{"formula": "Rh2Mo3O12", "sg": "R-3", "case": "(01-12) surface, on: cation", "xc": "r2SCAN+U", "adsorption energy of H2O on a metal or metalloid ion [eV]": -1.74, "adsorption energy of NH3 on a metal or metalloid ion [eV]": -2.37, "adsorption energy of H2O on a metal or metalloid ion less that of NH3 [eV]": 0.63}